{"formula": "Ba4SbAsCl2", "sg": "P2/m", "xc": "r2SCAN+rVV10", "cell volume [Å³]": 300.2, "number of formula units Z": 1, "volume per atom [Å³]": 37.52}
{"formula": "CuAg3Cd2Si2S4Te4", "sg": "C2", "xc": "r²SCAN", "unit cell volume [Å³]": 824.1, "number of formula units Z": 2}
{"formula": "AcNiSb", "sg": "F-43m", "xc": "r²SCAN", "unit-cell volume (Z = 4) [Å³]": 316.0}
{"formula": "Nb4H3S8", "sg": "P-6m2", "xc": "r2SCAN+rVV10", "unit cell volume (Z = 1) [Å³]": 242.2, "volume per atom [Å³]": 16.15}